Task: estimate the RPBE result for the (10-1) surface of Fe3Al3Si2 (space group P-1).
Answer: ΔE_N (RPBE) -0.45 eV

Q: What does RPBE give for the Co3MnWTiGe3 (010) surface (space group Pmn21, #31)?
A: The ΔE_N (RPBE) is -0.01 eV.